LDA run on tetragonal LaPdSn₂Si (#107) finished: density of states within about 0.2 eV of the Fermi level = 0.270 states/eV per atom
AM05 run on monoclinic LiN₃ (#12) finished: calculated least direct gap = 4.17 eV
r2SCAN run on monoclinic ScAs₃O₉ (#9) finished: strongest Raman line = 977 cm-1, strongest Raman line percent of area = 20, strongest Raman line efficiency = 130 ×10⁻⁹ per cm per sr, total Raman efficiency = 660 ×10⁻⁹ per cm per sr, mean electronic permittivity = 3.01
HSE06 run on orthorhombic Bi₂Se₂S (#62), N replacing Se, site 4c at 0.22 0.25 0.3 finished: transition level above valence band (+1/-1) = 0.35 eV, transition level below conduction band (+1/-1) = 1.18 eV
HSE06 run on hcp Ru (#194), -1% uniaxial strain along [1-100] finished: density of states within about 0.2 eV of the Fermi level = 0.619 states/eV per atom, mean Fermi velocity = 8.295 10⁵ m/s, energy relative to the unstrained cell = 2.547 meV/atom, uniaxial stress, positive in tension = -6.245 GPa
r2SCAN+U run on cubic La₂Fe₂O₇ (#227) finished: density = 5.94 g/cm³
a fit to the RPA's screening (on r2SCAN's bands) run on orthorhombic LiSrBi (#62) finished: inverse range of the screening = 1.11 Å⁻¹
HSE06 run on tetragonal CuAu₂InTe₄ (#121) finished: calculated band gap = 0.00 eV
HSE06 run on rhombohedral MgZnSe₂ (#166), -2% biaxial strain in the (0001) plane finished: calculated band gap = 1.13 eV
HISS+SOC run on monoclinic InSiGe₂C₃N (#6), on the lattice of GaSiGe2C3N finished: calculated band gap = 3.65 eV
PBEsol run on tetragonal Ru₃Ni (#139), at 2 GPa finished: mean Fermi velocity = 3.381 10⁵ m/s
evGW0@r2SCAN run on monoclinic Na₄FeO₃ (#9), neutral H interstitial, 48-atom cell (remark: doubtful) finished: calculated widest gap near the Fermi level = 1.267 eV
HSE06 run on Na2BaSnCl6 (R3) finished: lowest optical phonon at the zone centre (negative if imaginary) = 63.18 cm⁻¹
HSE06 run on melt-quenched amorphous O₀.₇₅W₀.₂₅, S replacing O (remark: this method missed its lab check; a learned potential made the glass) finished: standard deviation over sites of the vertical level above valence band (charge +1 to +2) = 0.87 eV, standard deviation over sites of the vertical level above valence band (charge +1 to 0) = 0.63 eV, standard deviation over sites of the vertical level above valence band (charge 0 to +1) = 0.25 eV
PBEsol run on Pb7Bi2 (P-31m) finished: volume = 30.2 Å³/atom
HISS run on Pb3SnS4 (C2/m) finished: volume = 25.9 Å³/atom
r2SCAN+rVV10 run on AgSe (Cmcm) finished: interband ε2 (3 eV) = 4.0, interband ε2 (5 eV) = 6.4
r2SCAN run on monoclinic Cu₂AgZn₆ (#12) (remark: metallic, and in good metals electrons carry most of the heat) finished: bulk over shear modulus = 2.94, longitudinal sound speed = 4.38 km/s, transverse sound speed = 2.12 km/s, mean sound speed = 2.38 km/s, Debye temperature = 297 K, minimum lattice thermal conductivity = 0.84 W/(m K)
r2SCAN+rVV10 run on rhombohedral BaYbAsBr (#160) finished: states at the Fermi level per eV per atom of its element (Ba 5d) = 0.037, states at the Fermi level per eV per atom of its element (Yb 5d) = 0.023, states at the Fermi level per eV per atom of its element (Yb 4f) = 2.77, states at the Fermi level per eV per atom of its element (As 4s) = 0.00, states at the Fermi level per eV per atom of its element (As 4p) = 0.016, states at the Fermi level per eV per atom of its element (Br 4p) = 0.004
r2SCAN with HSE06 band edges run on wurtz-kesterite Li₂ZnSnSe₄, Li-site vacancy, site 2a at 0.25 0.34 0.76 (remark: further charges may be stable) finished: transition level above valence band (0/-1) = 0.73 eV, transition level below conduction band (0/-1) = 1.85 eV
r2SCAN with HSE06 band edges run on tetragonal PbTiO₃ (#99), Co replacing Ti, in the growth that favours it most finished: formation energy with Fermi level in mid gap = 0.16 eV
r2SCAN run on hexagonal MoPdGa (#187) finished: resistivity from phonons at 300 K (in the basal plane) = 53.96 μΩ cm, resistivity from phonons at 300 K (along c) = 53.97 μΩ cm, electron-phonon coupling constant λ = 1.082, electrons' mean free path at 300 K = 2.155 nm
r2SCAN run on YMgCu4 (F-43m) finished: phonon-limited resistivity at 300 K = 13.0 μΩ cm
r2SCAN+rVV10 and r2SCAN run on C2H2CaO4 (P43212) (remark: signs depend on the cell's orientation) finished: piezoelectric strain coefficient (d14) = -4.4 pC/N